DFT results

PET-OMat-S (machine-learned potential) run on wurtzite aluminum nitride (P6₃mc, #186) finished: conventional cell volume (4 atoms) = 42.53 Å³, volume per atom = 10.63 Å³
r2SCAN run on CdZn₅O₆ (Cm, #8) finished: cell volume V = 299.4 Å³, number of formula units Z = 2, volume per atom = 12.47 Å³
PET-MAD-S 1.6 (machine-learned potential) run on Rb₃ScF₆ (rubidium hexafluoroscandate) (Fm-3m, #225) finished: cell volume (40 atoms) = 787.9 Å³, volume per atom = 19.70 Å³
PBE+D4 run on hexagonal mercuric oxide finished: volume of the unit cell = 102.1 Å³, number of atoms in the cell = 6, volume per atom = 17.01 Å³
r2SCAN run on NiAl₃ (nickel trialuminide) (P-6m2, #187) finished: unit-cell volume = 56.35 Å³, number of atoms in the cell = 4
PBEsol run on TlCu₃O₂ (P2, #3) finished: unit cell volume = 188.1 Å³, number of formula units Z = 2, volume per atom = 15.67 Å³
PBE run on Ni2MnIn (Fm-3m) finished: volume of the conventional unit cell = 222.6 Å³, number of atoms in the cell = 16
HSE06 run on TiCrN₂ (P4/mmm, #123) finished: conventional cell volume = 36.44 Å³, number of atoms in the cell = 4, volume per atom = 9.109 Å³
HSE06 run on Mg₂CdWO₆ (P-1, #2) finished: cell volume V (20 atoms) = 238.4 Å³
PBE run on α-quartz germanium dioxide finished: volume of the conventional unit cell = 129.6 Å³, number of formula units Z = 3, volume per atom = 14.40 Å³
r²SCAN+rVV10 run on Ba₃La₃MgSe₈ (R-3m, #166) finished: cell volume V (hexagonal axes) = 1467 Å³, number of atoms in the cell = 45
r2SCAN run on Ti₃VN₄ (I4/mmm, #139) finished: cell volume V (16 atoms) = 150.2 Å³